Simulation summary

Crystal & Space group & Method & Cell volume [Å³] & Number of atoms in the cell & Volume per atom [Å³] \\
\hline
B4AlP4As & Imm2 & DFT-PBEsol & 268.1 & 20 & 13.41 \\